DFT results

[DFT-PBEsol] EuGe2-type strontium digermanide (remark: doubtful: differences from other cells or methods may come from unequal k-meshes, smearings or other settings): direction-averaged CLTE at room temperature = 14.29 ppm/K, basal-plane linear expansion coefficient α_⊥ at room temperature = 11.22 ppm/K, linear thermal expansion coefficient parallel to the c axis at room temperature = 20.44 ppm/K, overall Grueneisen parameter (T = 300 K) = 1.330
[DFT-PBEsol] zinc-blende SiGe [F-43m] (remark: doubtful): direction-averaged CLTE at room temperature = 4.241 ppm/K
[DFT-PBE] diamond cubic Si [Fd-3m], at 8 GPa (remark: doubtful): direction-averaged CLTE at room temperature = 0.579 ppm/K; vs experimental value: Si (diamond cubic, Fd-3m) at ambient pressure: linear thermal expansion coefficient = 2.6 10⁻⁶/K (300 K)
[DFT-PBEsol] Ti3InN [Pm-3m] (remark: doubtful: the k-mesh, or the interpolation on it, may be too coarse): direction-averaged CLTE at room temperature = 7.855 ppm/K, overall Grueneisen parameter (T = 300 K) = 1.597
[DFT-PBEsol] cubic cadmium sulphide [F-43m, no. 216] (remark: doubtful): direction-averaged CLTE at room temperature = 3.744 ppm/K; vs experimental value: CdS (wurtzite, P63mc): linear thermal expansion coefficient = 4 10⁻⁶/K
[DFT-PBEsol] ordered Mg0.5Cd0.5Te [P-4m2, no. 115] (remark: doubtful): direction-averaged CLTE at room temperature = 4.178 ppm/K
[DFT-PBE] B1 cesium fluoride, at a pressure of 2 GPa (remark: doubtful): direction-averaged CLTE at room temperature = 25.66 ppm/K, overall Grueneisen parameter (T = 300 K) = 1.547; vs experimental value: CsF (Fm-3m) at ambient pressure: Grüneisen parameter = 1.49 (expansion); CsF (NaCl structure, Fm-3m) at ambient pressure: linear thermal expansion coefficient = 33.6 10⁻⁶/K (250 K)
[DFT-PBE] rock-salt PbSe [Fm-3m] (remark: doubtful): direction-averaged CLTE at room temperature = 27.50 ppm/K, overall Grueneisen parameter (T = 300 K) = 2.819; vs experimental value: linear thermal expansion coefficient = 19 10⁻⁶/K (298 K), Grüneisen parameter = 1.65 (NaCl type)
[DFT-PBEsol] BaPb3F8 [Pm-3m] (remark: doubtful): direction-averaged CLTE at room temperature = 26.45 ppm/K, overall Grueneisen parameter (T = 300 K) = 2.623
[DFT-PBEsol] ordered Sn0.375Si0.625 [P-43m, no. 215] (remark: doubtful): direction-averaged CLTE at room temperature = 3.975 ppm/K
[DFT-PBEsol] ordered CdS0.5Te0.5 [P-4m2, no. 115] (remark: doubtful): direction-averaged CLTE at room temperature = 4.304 ppm/K
[DFT-PBE] Ba [Fm-3m] (remark: doubtful): direction-averaged CLTE at room temperature = 18.73 ppm/K, overall Grueneisen parameter (T = 300 K) = 0.678; vs experimental value: Ba (Im-3m): linear thermal expansion coefficient = 19.9 10⁻⁶/K, Grüneisen parameter = 0.9 (298 K, approximate)
[DFT-PBEsol] BaGe2 [P-3m1] (remark: doubtful: differences from other cells or methods may come from unequal k-meshes, smearings or other settings): direction-averaged CLTE at room temperature = 13.24 ppm/K, basal-plane linear expansion coefficient α_⊥ at room temperature = 13.62 ppm/K, linear thermal expansion coefficient parallel to the c axis at room temperature = 12.48 ppm/K, overall Grueneisen parameter (T = 300 K) = 1.299
[DFT-PBEsol] CdHgTe2 [P3m1] (remark: doubtful): direction-averaged CLTE at room temperature = 4.838 ppm/K
[DFT-PBEsol] Na [Im-3m], at 4 GPa (remark: doubtful): direction-averaged CLTE at room temperature = 22.98 ppm/K; vs experimental value: Na (Im-3m) at ambient pressure: linear thermal expansion coefficient = 70 10⁻⁶/K (at STP)
[DFT-PBEsol] wurtzite magnesia [P6_3mc, no. 186] (remark: doubtful): direction-averaged CLTE at room temperature = 4.056 ppm/K; vs experimental value: MgO (Fm-3m): linear thermal expansion coefficient = 13.8 10⁻⁶/K (293 to 1273 K)